First-principles data

Bi2SeS2 (R-3m) by r2SCAN+rVV10 => calculated excess of a free layer's least direct gap over its band gap 0.43 eV, depth of a free layer's highest filled level below the vacuum's 6.63 eV, step in the vacuum level across a free layer 0.00 eV, calculated excess of a free layer's band gap over the crystal's 0.37 eV, net moment of a free layer 0 μB per nm²